First-principles data

Pm-3m ScPd3(100) on Fm-3m CaS(100); r²SCAN+rVV10 (remark: this method failed a lab check: work of separation); work of separation W_sep 1.46 J/m²
NdS2 (100) (P21/c)/Sb2Se3 (100) (Pnma); r²SCAN+rVV10; work of separation W_sep 0.375 J/m²; minimum interfacial distance 3.11 Å; interface dipole potential 0.312 eV
InGaSb2 (100) (P-4m2) [zincblende (110)]/NiF2 (110) (P42/mnm), coincidence cell 4; r²SCAN+rVV10; work of separation W_sep 0.908 J/m²; minimum interfacial distance 2.27 Å; interface dipole potential -1.21 eV
AlN (11-20) (P63mc)/CdP2 (100) (Pna21); r²SCAN+rVV10; work of separation W_sep 0.961 J/m²; minimum interfacial distance 2.35 Å; interface dipole potential 0.223 eV
Si (110) (Fd-3m)/RbTbSe2 (10-14) (R-3m); r²SCAN+rVV10; work of separation W_sep 0.704 J/m²; minimum interfacial distance 2.38 Å; interface dipole potential 1.73 eV
InGaO3 (0001) (P63/mmc)/Li2Se (110) (Fm-3m); r²SCAN+rVV10; work of separation W_sep 1.49 J/m²; minimum interfacial distance 1.92 Å; interface dipole potential 0.03 eV
CoPt (100) (P4/mmm)/Nb (110) (Im-3m); r²SCAN+rVV10; work of separation W_sep 5.28 J/m²; minimum interfacial distance 2.63 Å; work function of CoPt minus that of Nb 0.04 eV
Al5C3N (0001) (P63/mmc)/Ca2AsI (0001) (R-3m); r²SCAN+rVV10; work of separation W_sep 0.187 J/m²; minimum interfacial distance 3.25 Å; interface dipole potential 0.190 eV
Ag (100) (Fm-3m)/BaCeO3 (010) (Pnma); r²SCAN+rVV10 (remark: this method failed a lab check: work of separation); work of separation W_sep 0.806 J/m²
bilayer SiP; r²SCAN+rVV10; ideal work of separation 0.253 J/m²; interlayer shear stiffness 17.8 GPa/nm; interlayer distance between facing atomic planes 2.272 Å
R-3c Al2O3(0001) on Cmc21 Si2N2O(110), fit 2; r²SCAN+rVV10; work of separation W_sep 2.11 J/m²; minimum interfacial distance 1.66 Å; interface dipole potential -0.996 eV
TiO2 (112) (I41/amd)/NaLuS2 (10-14) (R-3m); r²SCAN+rVV10; work of separation W_sep 1.09 J/m²; minimum interfacial distance 2.11 Å; interface dipole potential 1.05 eV
ZrH2 (101) (I4/mmm)/LaCd (100) (Pm-3m); r²SCAN+rVV10; work of separation W_sep 1.76 J/m²; minimum interfacial distance 2.42 Å; work function of ZrH2 minus that of LaCd 1.02 eV
F-43m SiGe(110) on R-3c LaAlO3(10-14); r²SCAN+rVV10; work of separation W_sep 1.94 J/m²; minimum interfacial distance 1.75 Å; interface dipole potential 2.59 eV
Ba3As14 (010) (P21/c)/ZrGeTe4 (010) (Cmc21); r²SCAN+rVV10; work of separation W_sep 0.220 J/m²; minimum interfacial distance 2.92 Å; interface dipole potential -0.174 eV
Re (0001) (P63/mmc)/HfO2 (101) (P42/nmc); r²SCAN+rVV10 (remark: this method failed a lab check: work of separation); work of separation W_sep 1.58 J/m²
Al (110) (Fm-3m)/Ca2V2O7 (101) (P-1), coincidence cell 3; r²SCAN+rVV10 (remark: this method failed a lab check: work of separation); work of separation W_sep 0.682 J/m²
BiOF (001) (P4/nmm)/Bi2GeTe4 (0001) (R-3m); r²SCAN+rVV10; work of separation W_sep 0.30 J/m²; minimum interfacial distance 3.43 Å; interface dipole potential 0.17 eV
Pd (111) bonded to wurtzite-structured ZnO (11−20); r²SCAN+rVV10 (remark: this method failed a lab check: a work of adhesion's change between two substrates); work of separation W_sep 1.54 J/m²; effective work of adhesion min(W_sep, 2γ_metal) 1.54 J/m²; contact angle θ 101 deg
RbDyO2 (0001) (R-3m)/6H SiC (0001)B; r²SCAN+rVV10; work of separation W_sep 0.574 J/m²; minimum interfacial distance 3.11 Å; interface dipole potential -2.98 eV
P63/mmc MoS2(0001) on Fd-3m Ge(100), fit 2; r²SCAN+rVV10; work of separation W_sep 0.440 J/m²; minimum interfacial distance 2.62 Å; interface dipole potential 0.340 eV
InSbS3 (001) (Pnma)/GeSb2Te4 (0001) (R-3m); r²SCAN+rVV10; work of separation W_sep 0.221 J/m²; minimum interfacial distance 3.45 Å; interface dipole potential 0.0999 eV
P-4m2 AlGaAs2(100) [zincblende (110)] on Fm-3m HfO2(110); r²SCAN+rVV10; work of separation W_sep 1.25 J/m²; minimum interfacial distance 1.71 Å; interface dipole potential 2.54 eV
Fm-3m Au(100) on Pbcn AlTaO4(010); r²SCAN+rVV10 (remark: this method failed a lab check: work of separation); work of separation W_sep 0.790 J/m²
Ta2B (211) (I4/mcm)/Ni3P (100) (I-4); r²SCAN+rVV10; work of separation W_sep 5.02 J/m²; minimum interfacial distance 1.92 Å; work function of Ta2B minus that of Ni3P -0.11 eV
P6/mmm FeSn(10-10) on R-3m SrCN2(11-20); r²SCAN+rVV10 (remark: this method failed a lab check: work of separation); work of separation W_sep 0.730 J/m²
IrGe (011) (Pnma)/Nb2O5 (100) (C2/c); r²SCAN+rVV10 (remark: this method failed a lab check: work of separation); work of separation W_sep 0.77 J/m²
Fd-3m Ge(110) on I-42d ZnSnP2(110); r²SCAN+rVV10; ideal work of separation 2.19 J/m²; minimum distance across the interface 2.35 Å; interface dipole energy 0.01 eV
In(101) on TaN-ended TaN(11−21) (ε-TaN structure); r²SCAN+rVV10; work of separation W_sep 1.78 J/m²; effective work of adhesion min(W_sep, 2γ_metal) 1.03 J/m²; contact angle θ 0 deg; interlayer distance at the interface 2.29 Å
HfO2 (110) (Fm-3m)/InGaSb2 (112) (P-4m2) [zincblende (110)]; r²SCAN+rVV10; work of separation W_sep 0.99 J/m²; minimum interfacial distance 1.82 Å; interface dipole potential -1.21 eV
CdTe (110) (F-43m)/KErTe2 (10-14) (R-3m); r²SCAN+rVV10; work of separation W_sep 0.409 J/m²; minimum interfacial distance 2.90 Å; interface dipole potential 0.483 eV
Ca(111) on In2O3(110) (bixbyite structure); r²SCAN+rVV10 (remark: the interface didn't stay intact; this method failed its lab check); work of separation W_sep 3.28 J/m²; effective work of adhesion min(W_sep, 2γ_metal) 1.12 J/m²; contact angle θ 0 deg